Computed values

r²SCAN predicts that Al₅LaPt₂ (space group No. 71) has a resistivity–mean free path product along the worst axis of 21.1 ×10⁻¹⁶ Ω m².
r²SCAN+DMFT at 600 K with a fixed double counting predicts that SnTi₅ (space group No. 65) (double counting: fixed, bands: r2scan, kelvin: 600) has a proportion of states on the magnetic ions at the poorer edge of the DMFT band gap, defined as 0 if the gap is absent or set by a broad band of 0.00 %.
HSE06+D3 gives ordered Bi₂Te₂.₅S₀.₅ (space group No. 8) a ΔHf of -0.3 eV per atom.
r²SCAN predicts that Al₈Ir₂Mo (space group No. 71) has a plasma frequency ωp of 2.79 eV, a square root of the mean-square Fermi velocity of 6.01 ×10⁵ m/s, an electrical resistivity times electron MFP of 41.9 ×10⁻¹⁶ Ω m², a lowest plasma frequency ωp of 1.33 eV, a maximum Drude plasma frequency of 4.36 eV and a figure of merit ρλ along the optimal transport axis of 18.2 ×10⁻¹⁶ Ω m².
r²SCAN+rVV10 gives Br₂Pd (space group No. 15) (at T = 300 K) a frequency ω at which the normalized cumulative κL of 100 nm grains reaches 50% of 71 cm^-1 and a frequency ω at which the normalized cumulative κL of 100 nm grains reaches 90% of 114 cm^-1.
r²SCAN gives AgAu₆Pd (space group No. 123) a shear modulus of 26.2 GPa, an E of 74.4 GPa, a ν of 0.42, a mass density of 16.9 g/cm³, a bulk modulus under hydrostatic loading of 151 GPa and a universal elastic anisotropy index of 0.92.
r²SCAN predicts that Al4O3 (space group P21/m) (no spin) has a cell volume per atom of 13 Å3/atom.
r²SCAN shifted to the HSE06 gap gives YAuSe2 (space group Ama2) a calculated absorption threshold measured from the band-gap energy of 0.15 eV, a direct-transition absorption onset at α = 10 × 10⁴ cm⁻¹ of 1.86 eV, a coefficient of direct absorption for 589 nm light of 30 per μm and an ideal solar cell efficiency η (thickness L = 0.5 μm, direct absorption) of 26.4 %.
r²SCAN+U+rVV10 shifted to the HSE06 gap predicts that Mn(NH3)2I2 (space group C2/m) has a refractive index n at 6° from [100] (λ = 589 nm) of 1.85, a n (E ∥ b, λ = 589 nm) of 1.97 and a refractive index at 589 nm nearly normal to the ab plane of 1.99.
r²SCAN+rVV10, against HSE06's band edges gives an Os-on-Mg substitution in zincblende MgSe a donor CTL below the CB minimum of 1.76 eV, a defect acceptor level above the valence band edge of 3.01 eV and a deepest defect transition level, from the nearer of the VBM and CBM of 1.76 eV.
r²SCAN gives MoO₆SnSr₂ (space group No. 14) a Bader volume averaged over Sr sites of 15.9 Å3, a Bader volume averaged over Sn sites of 9.6 Å3, a Bader volume averaged over Mo sites of 10.5 Å3 and a Bader volume averaged over O sites of 13.2 Å3.
HSE gives CsK₂S₄Sb (space group No. 121) a calculated Eg^dir of 3.57 eV, a calculated Eg^SOC of 3.56 eV and a calculated SOC-corrected minimum direct gap of 3.56 eV.
r²SCAN+U and HSE06 gives Mn₂O₆SnZn (space group No. 146) a highest polar longitudinal optical phonon frequency of 637 cm^-1.
HSE gives a (001) film of AuNi (~14 Å thick, outermost Au replaced by Ag) a net magnetization of 0.4 μ_B/atom.
PET-OMat-S (machine-learned potential) gives Al₃As₂CuSe₂ (space group No. 115) a polycrystalline shear modulus in the Voigt-Reuss-Hill approximation of 34.04 GPa, a modulus of elasticity (Hill average) of 87.01 GPa, an elastic stiffness coefficient c11 of 120.1 GPa, an elastic stiffness coefficient c12 of 27.60 GPa, an elastic stiffness coefficient c13 of 49.67 GPa and an elastic stiffness coefficient c33 of 93.55 GPa.
HSE gives Sn2As2Te5 (space group Cm) a calculated Eg^dir of 0.36 eV.
r²SCAN gives As₂IrNiSr (space group No. 119) (remark: metallic, and in good metals electrons carry most of the heat) a Pugh's ratio B/G of 2.70, a vl of 3.87 km s⁻¹, a vt of 1.93 km s⁻¹, an average acoustic velocity of 2.16 km s⁻¹, a Debye temperature (ΘD) of 240 K and a lower limit of lattice thermal conductivity of 0.60 W/(m·K).
r²SCAN predicts that LaMg2Bi2 (space group P-3m1) has an average interband ε2 from 800 to 2500 nm of 7.0, a volume-normalized absorption cross-section of a small spherical particle in water, averaged over λ = 700–1350 nm of 7.09 μm² per μm³ and a volume-normalized absorption cross-section of a small spherical particle in water, averaged over λ = 400–700 nm of 10.4 μm² per μm³.
r²SCAN gives the (001) surface of TmPdGa2 (space group Cmcm) (ending in Ga over TmPd) a mean of the two principal surface stresses (tension positive) of 1.3 N/m.
r²SCAN with HSE06's shift gives amorphous Ge₀.₁₉Sb₀.₂₈Te₀.₃₂Se₀.₂₁ (remark: a learned potential made the glass; this method failed a lab check: Tauc gap, between like materials) a calculated optical band gap (Tauc) of 0.592 eV.
r²SCAN gives Y2ZrCo2 (space group P4/mbm) an yttrium electric field gradient (Vzz) of -5.86 ×10²¹ V/m², an EFG asymmetry (Y) of 0.68, a zirconium electric field gradient (Vzz) of 7.26 ×10²¹ V/m², an EFG asymmetry (Zr) of 0.00, an abs(CQ) for Zr of 30.9 MHz and a highest nuclear quadrupole resonance frequency of zirconium of 9.27 MHz.
r²SCAN gives Mg2B2O5 (space group P-1) a Δa/a (%) per 1% ΔV/V of 0.50, a per cent change in b-axis length for a unit-cell volume change of 1 per cent of 0.24 and a linear strain along c (%) per 1% increase in volume of 0.29.
r²SCAN gives CuInSm (space group No. 189) a plasma frequency ωp of 3.43 eV, a square root of the mean-square Fermi velocity of 4.50 ×10⁵ m/s, an electrical resistivity times electron MFP of 19.5 ×10⁻¹⁶ Ω m², a lowest plasma frequency ωp of 2.50 eV, a maximum Drude plasma frequency of 4.77 eV and a figure of merit ρλ along the optimal transport axis of 10.3 ×10⁻¹⁶ Ω m².
GGA-PBEsol predicts that Mg2Zn3CdS2Se4 (space group P1) has a cell volume per atom of 23 Å3/atom.